Within r2SCAN+rVV10, Pm-3m VIr3(110) on Fm-3m PbSe(110) (remark: this method failed a lab check: work of separation) is found to have a work of separation of 2.33 J/m².
P-3m1 BaMg2As2(10-11) on P3m1 CuScS2(11-20) was studied in r2SCAN+rVV10, where its work of separation equals 0.86 J/m², its shortest distance across equals 2.38 Å and its interface dipole equals -1.19 eV.
Imma Zn2SnO4(100) [spinel (110)] on P21/m HfSe3(10-1) was studied in r2SCAN+rVV10, where its work of separation equals 0.762 J/m², its shortest distance across equals 1.88 Å and its interface dipole equals -0.593 eV.
P-62m TaN(10-11) on Fm-3m HfO2(110) was studied in r2SCAN+rVV10 (remark: this method failed a lab check: work of separation), where its work of separation equals 2.01 J/m².